Calculated properties

| Crystal | Space group | System | Method | Average κ_L at 250 K (MLIP, BTE) [W/m·K] | Phonon thermal conductivity in the direction of highest conductivity at 250 K from Boltzmann transport calculations with an ML potential [W/m·K] | Lattice thermal conductivity along the least conductive direction at 250 K (BTE, machine-learned potential) [W/m·K] | Highest-to-lowest directional ratio of lattice thermal conductivity κ_l at 250 K obtained by solving the BTE with a machine learning potential (MLP) | Mean lattice contribution to the thermal conductivity at 250 K with all elements monoisotopic (Boltzmann equation, machine-learnt potential) [W/m·K] | MLIP-BTE average phonon linewidth normalized by frequency at 250 K [%] |
|---|---|---|---|---|---|---|---|---|---|
| Na4AgCl5 | I4/m | temperature: 250 | Boltzmann equation in PET-MAD, on a structure that the potential relaxed and DFT didn't | 1.81 | 2.21 | 1.62 | 1.37 | 1.82 | 5.1 |